DFT results

| crystal | space group | theory | lowest optical vibration at Γ [cm⁻¹] |
|---|---|---|---|
| perovskite LaVO$_3$ | Pnma | r2SCAN+U | 76 |